Simulation summary

At the r2SCAN+rVV10 level, ZrTl$_2$CsBr$_8$ in P2/m, no. 10 shows a formation enthalpy of -1.36 eV atom⁻¹.
At the DFT (r2SCAN) level, PaOS in P4/nmm, no. 129 shows a formation enthalpy of -2.96 eV atom⁻¹.
At the SevenNet-l3i5 (machine-learned potential) level, TaLaSbO in P4/nmm, no. 129 shows a formation enthalpy of -1.50 eV atom⁻¹.
According to DFT (r2SCAN), InAuZrSc in P4mm, no. 99 has a formation enthalpy of -0.58 eV atom⁻¹.
At the DFT (r2SCAN) level, PdNiMg$_2$ in P4/mmm, no. 123 shows a formation enthalpy of -0.40 eV atom⁻¹.
According to DFT (r2SCAN), tantalum trialuminide in Pmmn, no. 59 has a formation enthalpy of -0.34 eV atom⁻¹. Experiment gives TaAl3 (I4/mmm) a formation enthalpy of -95.3 kJ/mol (298 K, Knudsen effusion mass spectrometry).
According to DFT (r2SCAN), Pd$_4$TiZr$_2$As$_4$ in Pm, no. 6 has a formation enthalpy of -0.87 eV atom⁻¹.
According to r2SCAN+U, KCu2F5 in Imma has a formation enthalpy of -2.17 eV atom⁻¹.
At the DFT (r2SCAN) level, PtNb$_6$Ta$_3$ in P2$_1$/m, no. 11 shows a formation enthalpy of -0.17 eV atom⁻¹.
According to DFT (r2SCAN), ZnV$_2$Ti$_2$ in I4/mmm, no. 139 has a formation enthalpy of -0.10 eV atom⁻¹.
At the DFT (PBEsol) level, AlSc$_2$Y$_3$N$_6$ in Cmmm, no. 65 shows a formation enthalpy of -1.65 eV atom⁻¹.
According to r2SCAN+rVV10, IrSc$_4$BiSb$_4$I$_{30}$ in P1, no. 1 has a formation enthalpy of -0.78 eV atom⁻¹.
According to r2SCAN+rVV10, AmCoCsSe$_3$ in Cmcm, no. 63 has a formation enthalpy of -1.30 eV atom⁻¹.
At the r2SCAN+SOC level, V$_3$HfSi$_2$C$_2$ in P3m1, no. 156 shows a formation enthalpy of -0.62 eV atom⁻¹.
At the DFT (PBEsol) level, PdMoSi in Pnma, no. 62 shows a formation enthalpy of -0.45 eV atom⁻¹.
According to DFT (r2SCAN), Pa$_3$P$_4$ in I$\bar{4}$3d, no. 220 has a formation enthalpy of -1.36 eV atom⁻¹.
At the DFT (r2SCAN) level, Sn$_2$CuPt$_4$Ba in R$\bar{3}$m, no. 166 shows a formation enthalpy of -0.56 eV atom⁻¹.
At the DFT (PBEsol) level, Ru$_4$MoSc$_3$ in P4/mmm, no. 123 shows a formation enthalpy of -0.39 eV atom⁻¹.
At the r2SCAN+rVV10 level, RbC$_4$O$_3$SF$_9$ in P2$_1$/c, no. 14 shows a formation enthalpy of -1.66 eV atom⁻¹.
At the r2SCAN0 level, potassium enneahydridorhenate in P$\bar{6}$2m, no. 189 shows a formation enthalpy of -0.35 eV atom⁻¹.
At the hybrid DFT (HSE06) level, ordered Mg$_{0.25}$Cd$_{1.75}$C in P$\bar{4}$3m, no. 215 shows a formation enthalpy of 1.02 eV atom⁻¹.
At the DFT (r2SCAN) level, a random alloy of Sc0.233Ca0.767S in Fm-3m shows a formation enthalpy of -2.33 eV atom⁻¹.
At the DFT (r2SCAN) level, AuNiSc$_2$C in P4/mmm, no. 123 shows a formation enthalpy of -0.64 eV atom⁻¹.
According to r2SCAN+rVV10, C10H11BrO3 in Cc has a formation enthalpy of -0.23 eV atom⁻¹.